Computed values

zinc-blende gallium phosphide | vdW-DF-cx | cell volume V: 166.6 Å³ | number of formula units Z: 4
CdZn2HgSe2Te2 (space group Cmm2) | r²SCAN | cell volume V: 460.1 Å³ | number of formula units Z: 2